Computed values

HSE06 predicts that neutral Ti(Mo) (8-fold site) in tetragonal TiTaMo2 [P4mm] (32-site supercell, all Δμ = 0 relative to the elemental phases) (remark: doubtful: it includes the strain energy of another functional's geometry) has a defect formation energy of 0.24 eV.

HSE06 gives neutral V(Al) (next to 6 Al, 4 Co and 4 Ru) in orthorhombic Ru2Co3NiAl6 [Pmmm] (24-site supercell, all Δμ = 0 relative to the elemental phases) (remark: doubtful: it includes the strain energy of another functional's geometry) a defect formation energy of 5.04 eV.

r2SCAN predicts that neutral V(Pt) (14-fold site) in rhombohedral Sc4Pt3Ag [R-3m] (32-site supercell, all Δμ = 0 relative to the elemental phases) has a defect formation energy of 2.83 eV.

HSE06 predicts that a neutral Ta interstitial in Ti3Ta4NbC4 [P3m1] (48-atom cell, from the pure elements) (remark: doubtful: it includes the strain energy of another functional's geometry) has a defect formation energy of 4.41 eV.

PBEsol predicts that neutral As(Mg) in tetragonal CsMg2Zn2As3 [P-4m2] (32-site supercell, all Δμ = 0 relative to the elemental phases) (remark: doubtful) has a defect formation energy of 2.37 eV.

r2SCAN gives a neutral Mo vacancy in Zr9Mo4O3 [P63/mmc] (site 2a at 0 0 0, Mo-rich) a defect formation energy of 2.87 eV.

r2SCAN predicts that a neutral Al vacancy in FeCoAl12 [Amm2] (site 4c at 0.35 0 0.39, Al-rich) has a defect formation energy of 0.08 eV.

PBEsol predicts that neutral V(Si) (4-fold site) in tetragonal YIrPtSi2 [P4/nmm] (40-site supercell, all Δμ = 0 relative to the elemental phases) has a defect formation energy of 1.61 eV.